DFT results

Q: What does PET-OMAD-S (machine-learned potential) give for SnMg₂Te₃ in Immm, No. 71?
A: The lowest ω_opt(Γ) (< 0 if imaginary) is 57.46 cm^-1, the mean coefficient of linear thermal expansion at T = 300 K is 22.58 ×10⁻⁶ K⁻¹, the mode-averaged Grüneisen parameter at T = 300 K is 2.165, the isobaric heat capacity at 300 K is 151.92 J/(mol K) and the entropy at 298.15 K is 262.86 J/(mol K).

Q: What does r2SCAN, harmonic give for BeCoHf in Pnma, No. 62?
A: The r2SCAN phonon entropy S_ph(298 K) is 80.4 J/(mol K), the highest Γ-point phonon frequency without LO-TO splitting (r2SCAN) is 549 cm^-1, the r²SCAN minimum phonon frequency (negative if imaginary, otherwise set to 0) is 0 cm^-1, the frequency of the lowest-lying optic mode at the Brillouin-zone centre (r²SCAN, imaginary taken as negative) is 87 cm^-1, the phonon DOS centroid (r2SCAN) is 261 cm^-1 and the r2SCAN zero-point vibrational energy is 48.6 meV/atom.

When Mg2Th (phase not stated) is measured, the formation enthalpy is -7.5 kcal/mol, or -0.108 eV/atom (298 K).
Task: estimate the r²SCAN result for cubic Laves phase Mg₂Th.
Answer: hull distance 4 meV/atom, energy of cohesion 3.12 eV per atom, D(E_F) 0.84 per eV per atom, γ_band 5.94 mJ/(mol K²), volumetric mass density 5.95 g/cm^3 and energy of formation including the spin-orbit interaction -0.008 eV per atom

Task: estimate the r²SCAN result for Tb₂CeN₃ in P3̄m1, No. 164.
Answer: hull distance 6 meV/atom, D(E_F) 0.32 per eV per atom, γ_band 4.56 mJ/(mol K²), volumetric mass density 9.00 g/cm^3 and total magnetic moment without the Tb 4f contribution 0.00 μB per formula unit